Computed values

[r2SCAN+rVV10] SnSiO3 (11-1) [P2/c]: surface energy = 0.79 J/m2
[r²SCAN] Zn12TiGe5O24 [P1], (1-10) surface: surface energy = 1.10 J/m2
[LDA] In2S2Se [C2/c], (001) surface, 6.0 Å film (remark: doubtful: it includes the strain energy of another functional's geometry): surface energy = 0.37 J/m2
[r2SCAN+rVV10] WS2 (0001) [P31m]: surface energy = 0.19 J/m2
[vdW-DF2] ScNbO4 (110) [C2/c], thickness t = 9.0 Å (remark: doubtful: it includes the strain energy of another functional's geometry): surface energy = 0.97 J/m2
[r²SCAN] Ti4TaAl3 (101) [I4/mcm]: surface energy = 2.05 J/m2
[r²SCAN] Fe8Co3Ni (02-21) [P-3m1]: surface energy = 2.48 J/m2
[r²SCAN] Ba4Au3Si20 (110) [Pm-3n]: surface energy = 0.92 J/m2
[r²SCAN] Mg3Ag3Au2 (112) [Pmmm]: surface energy = 0.92 J/m2
[r2SCAN+rVV10] Th2N2S (01-12) [P-3m1]: surface energy = 1.31 J/m2
[r2SCAN+rVV10] AgZnPS4 (100) [I-4]: surface energy = 0.43 J/m2
[r2SCAN+rVV10] Th4Ru7Sb6 (100) [Im-3m]: surface energy = 1.79 J/m2
[r²SCAN] CaIr2Al10 (001) [Cmcm]: surface energy = 1.15 J/m2
[r²SCAN] Zn2InGaO5 (10-12) [P63/mmc], terminated by a half-occupied layer of O over O, a half-occupied layer of Ga, Zn, a half-occupied layer of O and O: surface energy = 1.27 J/m2
[r²SCAN] BaMgBiH [P4/nmm], (100) surface, 7.1 Å film: surface energy = 0.65 J/m2
[r²SCAN] Li4Ni3Mn5O16 [P2/m], (110) surface: surface energy = 1.23 J/m2
[r²SCAN] SrDy2O4 (100) [Pnma]: surface energy = 1.18 J/m2
[r²SCAN] Y2NbRu2 (101) [Immm], terminated by a half-occupied layer of Nb over Y: surface energy = 1.82 J/m2
[r²SCAN] ScCd8Al7Sb8Te8 [P1], (011) surface (remark: may be polar): surface energy = 0.52 J/m2
[r²SCAN] half-Heusler ZrCoSb [F-43m], (210) surface, no spin: surface energy = 2.03 J/m2
[MACE-MPA-0 (machine-learned potential)] Ta8Au [I4/mmm], (110) surface, 20.4 Å film: surface energy = 2.64 J/m2
[r²SCAN] Nb3In (110) [Pm-3n]: surface energy = 2.08 J/m2
[r²SCAN] GeSeS2 (01-12) [R-3]: surface energy = 0.27 J/m2
[r²SCAN] Hf2TaMn3 (100) [P4/mmm], non-spin-polarized: surface energy = 3.00 J/m2
[r²SCAN] Hg5Te4Se [R3m], (11-23) surface: surface energy = 0.18 J/m2
[HSE06] TiNb2Ru3 (10-10) [P-3m1], thickness t = 7.6 Å (remark: doubtful: it includes the strain energy of another functional's geometry): surface energy = 2.49 J/m2
[r²SCAN] NiAs-type BaO (10-12) [P63/mmc]: surface energy = 0.65 J/m2
[r2SCAN+U] LiGdMo2O8 (100) [P2/c] (remark: perhaps lowered by a distortion): surface energy = 0.54 J/m2
[r2SCAN+rVV10] Pd(NO3)2 [P21/c], (10-1) surface, ending in half a plane of O over N, O, half a plane of O, half a plane of O, Pd, N, O, half a plane of O and 2 O: surface energy = 0.35 J/m2
[r²SCAN] BeGeAsP (001) [I212121], terminated by a half-occupied layer of As over BeGe: surface energy = 1.09 J/m2
[r²SCAN] Y2Mn2B2C (100) [C2/m], terminated by a half-occupied layer of C over Y: surface energy = 2.03 J/m2
[r2SCAN+rVV10] K2W7S16 (100) [Pc]: surface energy = 0.08 J/m2